First-principles data

Formula  Space group  Theory  Remark  ΔE vs. P2/m order [meV per atom]
CoPtSe4  P2/c  PET-OMat-S (machine-learned potential)  doubtful: it includes the strain energy of another functional's geometry  -0.305